{"formula": "CFO3Rb3", "sg": "P63/m", "xc": "HSE", "formation energy [eV/atom]": -2.00}
{"formula": "Au4Mn", "sg": "C2/m", "xc": "r²SCAN", "formation energy [eV/atom]": -0.16}
{"formula": "HgPd10Zn", "sg": "C2/m", "xc": "r²SCAN+SOC", "remark": "doubtful: it includes the strain energy of another functional's geometry", "formation energy [eV/atom]": -0.18}
{"formula": "RuCuAl4", "sg": "P3m1", "xc": "PET-OMAD-S (machine-learned potential)", "formation energy [eV/atom]": 0.00}
{"formula": "CaLa2CoO6", "sg": "P21/c", "xc": "r²SCAN+U", "formation energy [eV/atom]": -2.87}
{"formula": "Ag2CdSSe3Sn", "sg": "Aem2", "xc": "PET-OMAD-S (machine-learned potential)", "formation energy [eV/atom]": -0.27}
{"formula": "AgScTa", "sg": "P4/nmm", "xc": "r²SCAN", "formation energy [eV/atom]": -0.09}
{"formula": "barium manganese tetrafluoride", "sg": "Cmc21", "xc": "GGA-PBE", "formation energy [eV/atom]": -3.11}
{"formula": "KLiS", "sg": "P-6m2", "xc": "PET-MAD-S 1.6+D3(BJ) (machine-learned potential)", "formation energy [eV/atom]": -1.45}
{"formula": "Mg3Pb3Se5Te", "sg": "P3m1", "xc": "PET-OMat-S+D3(BJ) (machine-learned potential)", "formation energy [eV/atom]": -0.70}
{"formula": "TaNb3(PO4)6", "sg": "R3", "xc": "r²SCAN", "formation energy [eV/atom]": -2.62}
{"formula": "Pt2Ru4TaW", "sg": "C2/m", "xc": "MS-PBEl", "formation energy [eV/atom]": -0.33}